Simulation summary

Formula	Symmetry	Theory	Remark	Result
AlLi$_{2}$RhS$_{4}$	P2/c	r2SCAN meta-GGA	-	unit-cell volume 253.4 Å³; number of atoms in the cell 16; volume per atom 15.84 Å³
AgRu$_{3}$	P4/mmm	DFT (PBE)	-	cell volume V 58.78 Å³; number of formula units Z 1; volume per atom 14.70 Å³
Br$_{2}$Ca$_{3}$S$_{2}$	I4/mmm	vdW-DF-cx	-	cell volume 380.1 Å³; number of atoms in the cell 14
BF$_{4}$Li	Cmcm	PET-MAD-S 1.6 (machine-learned potential)	doubtful: it relaxed to a cell whose proportions differ from the given one's by over 8%	unit-cell volume 244.9 Å³; number of atoms in the cell 24
Ga$_{2}$In$_{3}$N$_{6}$Sc	P3m1	PET-OMAD-S (machine-learned potential)	-	volume of the unit cell 166.9 Å³; number of atoms in the cell 12
HfMgSc	P4/nmm	r2SCAN-L	-	conventional cell volume 135.7 Å³; number of atoms in the cell 6
SrTl2O2	R-3m	HSE06+D3(BJ)	-	cell volume (hexagonal axes) 296.4 Å³; number of formula units Z 3
Pt$_{2}$ScTa$_{2}$W$_{3}$	P4/mmm	DFT (PBE)	-	conventional cell volume (Z = 1) 138.1 Å³
Al$_{4}$FeIr$_{2}$	R-3m	r2SCAN meta-GGA	-	conventional cell volume (hexagonal axes) 307.2 Å³; number of formula units Z 3
AgAuCuNaS$_{2}$	Cc	HSE06 hybrid DFT	-	unit cell volume (24 atoms) 502.6 Å³
Sb2O3	Fd-3m	r2SCAN+D3(BJ)	-	unit cell volume 1353 Å³; number of formula units Z 16
A15 Mo$_{3}$Re	-	r2SCAN meta-GGA	-	unit cell volume 124.4 Å³; number of atoms in the cell 8
GeSi2O6	C2	DFT (PBE)	-	unit-cell volume 245.9 Å³; number of formula units Z 2; volume per atom 13.66 Å³
GaLaPd	C2/m	SevenNet-l3i5 (machine-learned potential)	-	cell volume V (12 atoms) 269.8 Å³
Ba$_{4}$InO$_{8}$Sb	Cmmm	r2SCAN meta-GGA	-	cell volume V (Z = 2) 464.5 Å³; volume per atom 16.59 Å³
B$_{5}$Hf$_{3}$Hg$_{2}$	P-3m1	r2SCAN meta-GGA	-	volume of the conventional unit cell (20 atoms) 256.4 Å³
ScInN2	P4/mmm	PET-MAD-S 1.6 (machine-learned potential)	-	unit cell volume 47.93 Å³; number of formula units Z 1; volume per atom 11.98 Å³
A15 GeNb$_{3}$	Pm-3n	DFT-LDA	-	cell volume V 132.6 Å³; number of atoms in the cell 8
Fe$_{6}$Li$_{10}$O$_{32}$P$_{8}$V	P1	r2SCAN+U	-	unit-cell volume 586.0 Å³; number of atoms in the cell 57; volume per atom 10.28 Å³
orthorhombic HgGe2SnTe4	Cmmm	PET-OMat-S (machine-learned potential)	-	unit cell volume 466.2 Å³; number of formula units Z 2; volume per atom 29.14 Å³
CoMoPt$_{6}$	C2/m	r2SCAN meta-GGA	-	volume of the conventional unit cell 237.8 Å³; number of atoms in the cell 16
Al$_{3}$Co$_{2}$Fe$_{7}$	C2/m	PET-OMat-S (machine-learned potential)	-	conventional cell volume (Z = 2) 278.5 Å³
Sr3Hg3Sb4	I-43d	r2SCANh	-	unit-cell volume 1185 Å³; number of atoms in the cell 40
Pd$_{3}$TiV$_{5}$	Fmm2	r2SCAN meta-GGA	-	unit cell volume (Z = 4) 513.5 Å³
C$_{2}$InTa	P6$_{3}$mc	DFT (PBE)	-	volume of the unit cell (Z = 2) 125.5 Å³; volume per atom 15.69 Å³
AsFCl2	Cm	DFT-LDA	doubtful: it relaxed to a cell whose proportions differ from the given one's by over 8%	unit cell volume (Z = 2) 177.8 Å³
TaMo7	Im-3m	MACE-MPA-0 (machine-learned potential)	-	conventional cell volume 256.3 Å³; number of formula units Z 2
BaO$_{6}$SnSrTi	P4/nmm	DFT (PBE)	doubtful: the cells may differ in a second way, such as a distortion that only some of them made, so their differences needn't come from the stated change	unit cell volume 269.4 Å³; number of atoms in the cell 20
AlSiYZn$_{2}$	Imm2	r2SCAN meta-GGA	-	unit cell volume (Z = 2) 175.4 Å³; volume per atom 17.54 Å³
KBaRu2O8	C2/m	r2SCAN meta-GGA	-	unit-cell volume (Z = 2) 443.3 Å³; volume per atom 18.47 Å³
AsInO$_{4}$	Cmmm	MACE-MPA-0 (machine-learned potential)	-	unit cell volume 138.4 Å³; number of formula units Z 2
PbVO2H	P4/mmm	r2SCAN+rVV10	not the ground state	conventional cell volume (Z = 1) 57.43 Å³